Calculated properties

## zinc-blende GaAs [F-43m], O on As's site next to interstitial H
HSE06 results
pairing energy for (O_As–H_i)^2+ formed from O_As^+ + H_i^+ (energy cost of separating the pair): 0.86 eV
pairing energy for (O_As–H_i)^0 formed from O_As^+ + H_i^- (energy cost of separating the pair): 1.91 eV

## Ta12Ir3Rh [Fm-3]
PET-OMat-S (machine-learned potential) results
average volume per atom: 17.3 A^3/atom

## KPrSeS [R3m]
HSE06 results
remark: 4f levels left out
calculated band gap: 2.79 eV

## Y2MnScS6 [P21/c], at 600 kelvin
r²SCAN results
frequency ω at which the normalized cumulative κ_L of 100 nm grains reaches 50%: 61 1/cm
frequency ω at which the normalized cumulative κ_L of 100 nm grains reaches 90%: 223 1/cm

## Ti6Sn2N [Fm-3m]
r²SCAN results
Im ε_inter at ħω = 3 eV: 10
Im ε_inter at ħω = 5 eV: 9.8

## ScIr deposited on CdS(0001)
r²SCAN results
energy per unit interface area: -0.15 J m⁻²

## tetragonal STO, substitutional sodium impurity at the strontium site
HSE06 results
remark: sensitive to the host's soft mode; the perfect host can distort, which the reference lacks
total magnetisation (charge state -1): 0 μB

## C6H6F4N2O3 [P21]
r2SCAN+rVV10 results
⟨V_Bader⟩(C): 6.4 Å³
⟨V_Bader⟩(H): 4.1 Å³
⟨V_Bader⟩(O): 16.0 Å³
⟨V_Bader⟩(N): 13.3 Å³
⟨V_Bader⟩(F): 15.5 Å³

## LiBa2ReN4 [P21/m], Mo on Re's site
r2SCAN with HSE06 band edges results
E_ZPL (electron capture, initial charge 0): 1.87 eV
reorganisation energy λ for electron capture by a centre of charge 0: 0.54 eV
mean phonon energy ħω for electron capture at q = 0: 50 meV
lower-bound Huang-Rhys factor for capture of an electron by the defect with charge 0: 10.9
E_em (radiative e⁻ capture, initial charge 0): 1.33 eV

## Y2CuFeO6 [P21/c]
HSE06 results
calculated band gap: 1.67 eV

## Y2GeNbN5 [Cmc21], hole transport
r2SCAN + SOC results
remark: The undoped crystal's own electrons and holes change the coefficient by 10 μV/K or more up to 10¹⁸ per cm³ at 600 K and up to 10¹⁹ at 900 K, and the second set's often at heavier doping and lower temperature too. Those values, of which some even have their sign reversed, hang on the gap, and on giving electrons and holes the same relaxation time. r2SCAN usually makes a gap too narrow. HSE06 gives these bands a gap of 1.09 eV
(S²σ/τ)_max at T = 300 K subject to abs(S) ≥ 100 μV/K: 4.3 ×10¹⁰ W/(m K² s)

## amorphous Al0.5B0.5O0.6N0.6 on GaN
dielectric-dependent PBE0 results
remark: a learned potential made the glass
calculated dielectric film band gap (E_g): 5.81 eV